Computed values

formula & space group & functional & remark & result & lab value \\
\hline
Ag2NiScF7 & Imm2 & r2SCAN+U & - & relative change in cell parameter a (%) for a relative volume change of 1% 0.19; relative change in lattice constant b (%) for a volume expansion of 1% 0.27; Δc/c (%) per 1% ΔV/V 0.54 & - \\
CsCl-type TlBr & - & rVV10 & without LO-TO splitting & highest Γ-point phonon frequency 45 cm^-1 & zone-centre TO phonon 43 cm⁻¹ (infrared reflectivity oscillator fit) \\
BaLa2Ta2N6 & I4/mmm & r2SCAN & - & electric field gradient Vzz at Ba -15.4 ×10²¹ V/m²; EFG asymmetry parameter η at the Ba site 0.00; absolute value of the nuclear quadrupole coupling constant of barium 87.6 MHz; highest ν_NQR(Ba) 43.8 MHz; electric field gradient Vzz at La -15.1 ×10²¹ V/m²; EFG asymmetry parameter η at the La site 0.00 & - \\
Sc2Si3 (120) surface & Fdd2 & r2SCAN & - & surface energy γ 1.10 J m-2 & - \\